Simulation summary

| formula | space group | theory | cell volume V (hexagonal axes, Z = 3) [Å³] |
|---|---|---|---|
| K4RaU3O12 | R-3m | DFT (r2SCAN) | 1027 |